When Sn₆V₆Y (P6/mmm) is calculated with r2SCAN+SOC, the DOS near EF (about ±0.4 eV) is 0.563 states/eV per atom.

We ran r2SCAN+U on KBaPuBr6 (P42nm) and found that its plutonium site moment is 4.82 Bohr magnetons.

When ZrRu₂Si (Fm3̄m) is calculated with hybrid DFT (HSE06), the theoretical bandgap energy is 0.9 eV.

When In₃La₁₀As₃ (P6̄2m) is calculated with DFT (r2SCAN), the ΘCW is 11 K.

We ran DFT (r2SCAN) on Pt(SeO3)2 (Pa-3) and found that its dE_g/dP is 38.9 meV/GPa, its theoretical band-gap deformation potential dE_g/d ln V is -2.55 eV, its theoretical volume deformation potential of the minimum direct band gap is -2.55 eV and its bulk modulus is 65.6 GPa.

We ran DFT (r2SCAN) on InPd₂F₇ (P2₁2₁2) and found that its largest site-resolved magnetic moment is 1.39 Bohr magnetons, its saturation magnetisation μ_0M_s is 0.00 T and its energy of the lowest non-ferromagnetic order relative to the ferromagnetic state is -105 meV per magnetic atom.

When titanium silicon oxide glass (Ti₀.₅₃Si₀.₄₇O₂) is calculated with DFT (r2SCAN) (remark: a learned potential made the glass), the εs is 9.746.

When β-cobaltous sulfate is calculated with hybrid DFT (HSE06), the maximum absolute local magnetic moment on Co (atomic-sphere integration) is 2.62 Bohr magnetons. As measured, it has an ordered moment of 3.84 μB (β, for Co, 4.2 K, neutron diffraction).

When Nb3B2S (P63/mmc) is calculated with DFT (r2SCAN), the ρ × λ (worst axis) is 15.6 ×10⁻¹⁶ Ω m².

We ran DFT (r2SCAN) on Zn₂SrGeSi (I4mm) and found that its modulus of rigidity is 40.3 GPa, its Young's modulus is 101 GPa, its ν is 0.25, its mass density is 5.40 g/cm3, its bulk modulus is 67.1 GPa and its universal elastic anisotropy index is 0.03.

We ran DFT (r2SCAN) on AuAg₂PdBa₈ (P2/m) and found that its DOS at EF with SOC is 0.84 per eV per atom.

When a dilute Pt solute in FeB-type titanium monosilicide (Pnma) is calculated with DFT (r2SCAN) (remark: it replaces Si; with a chemical potential of -0.59 eV for the replaced atom), the solution enthalpy referenced to the pure solute element is -0.20 eV.

When vacancy-ordered double perovskite Cs2HfBr6 (Fm-3m) (on the lattice of Cs2HfCl6) is calculated with HISS, the theoretical bandgap energy is 4.9 eV.

When Y₂La₂Ge₂O (I4/mmm) is calculated with DFT-PBEsol (remark: without LO-TO splitting), the highest optical phonon frequency at Γ is 447 cm^-1.

When CdY₄S₂ (Cmcm) is calculated with r2SCAN+rVV10, the cell volume per atom is 25 Å^3/atom.

We ran DFT (r2SCAN) on Cr₃Nb₃N (Fd3̄m) and found that its d ln M/d ln V is 9.81 and its bulk modulus is 215 GPa.

When Ga₄Ag₃MgCa₂ (P4̄m2) is calculated with DFT (r2SCAN), the bare Drude plasma energy is 6.25 eV, the minimum unscreened plasma energy over polarizations is 5.44 eV, the first (lowest) plasmon energy is 11.83 eV, the −ε1/ε2 at 633 nm is 2.0, the solar absorptivity of the opaque material is 25 % and the visible light transmittance of a 10 nm film is 47 %.

When TaTiC₂ (R3̄m) is calculated with DFT (r2SCAN), the DOS at EF with SOC is 0.28 per eV per atom and the cohesive energy including spin-orbit coupling is 7.74 eV per atom.

We ran DFT (r2SCAN) on RuGa2 (Fddd) and found that its Vzz at the Ru nucleus is -3.69 ×10²¹ V/m², its Ru-site field-gradient asymmetry parameter is 0.33, its Ru quadrupolar coupling magnitude is 41.0 MHz, its highest NQR transition frequency for Ru is 12.1 MHz, its Vzz at the Ga nucleus is -7.17 ×10²¹ V/m² and its Ga-site field-gradient asymmetry parameter is 0.12.

We ran DFT (r2SCAN) on AuNi₂Ca₆ (Immm) and found that its theoretical electronic band gap Eg with SOC included is 0.00 eV.

We ran r2SCAN with HSE06 band edges on S(O) in Cs₃IO₅ (Cmcm) (Wyckoff position 8g (0.19, 0.75, 0.25)) (remark: further charges may be stable) and found that its trap level Et − Ev (0/+1) is 1.65 eV and its trap depth Ec − Et (0/+1) is 2.32 eV.

When PbFCl-type NdSeF is calculated with r2SCAN+SOC, the a-axis electrical conductivity per relaxation time σ/τ of the undoped material at 600 K is 5.8e-05 ×10¹⁸ per Ω m s, the a-axis electrical conductivity per relaxation time σ/τ of the undoped material at 900 K is 0.0049 ×10¹⁸ per Ω m s, the c-axis electrical conductivity per relaxation time σ/τ of the undoped material at 600 K is 1.1e-05 ×10¹⁸ per Ω m s and the c-axis electrical conductivity per relaxation time σ/τ of the undoped material at 900 K is 0.0010 ×10¹⁸ per Ω m s.

We ran DFT (r2SCAN) on AuRu₄Sc₅ (P4/mmm) and found that its bulk elastic modulus is 143 GPa.

We ran PET-OMAD-S (machine-learned potential) on Mg₂Cu₂Sr₃P₄ (P3̄m1) and found that its bulk elastic modulus is 61 GPa.

When holes in Ca₂Ta₂O₇ (calcium pyrotantalate) (C2/m) is calculated with r2SCAN+SOC, the Seebeck coefficient at 300 K and a carrier concentration of 1e+18 cm⁻³ is 641 μV K⁻¹, the Seebeck coefficient at 300 K and a carrier concentration of 1e+19 cm⁻³ is 444 μV K⁻¹, the Seebeck coefficient at 300 K and a carrier concentration of 1e+20 cm⁻³ is 259 μV K⁻¹ and the Seebeck coefficient at 300 K and a carrier concentration of 1e+21 cm⁻³ is 132 μV K⁻¹.

We ran DFT (r2SCAN) on Lu3CuSnSe7 (P63) and found that its theoretical bandgap energy is 1.3 eV.

We ran PET-OMAD-S (machine-learned potential) on CdSiAs₂ (cadmium silicon diarsenide) (Amm2) and found that its E_f is 0.0 eV per atom. When CdSiAs2 (I-42d) is measured, the formation enthalpy is -74.5 kJ/mol.

When Zr₂MgO₅ (Cmcm) is calculated with hybrid DFT (HSE06), the E_f is -3.4 eV per atom.

When PuNa₂O₃ (C2/c) is calculated with DFT (r2SCAN), the cell volume per atom is 14 Å^3/atom.

When ScMgZn10 (Pmmm) is calculated with DFT (r2SCAN), the spectral width of the hyperbolic regime is 0.00 eV and the average interband contribution to Im(ε) in the 800–2500 nm range is 46.

We ran HISS on ZnCd₅S₄Te₂ (P3m1) and found that its theoretical direct band gap is 1.011 eV and its harmonic average of the effective mass of holes over crystal directions is 0.339 m_e.

When ScZr2MgN (P4/mmm) (+2.4% biaxial strain in the (001) plane) is calculated with HISS, the wavenumber of the lowest-lying optical phonon at the Brillouin zone centre (negative if imaginary) is 182.9 cm^-1.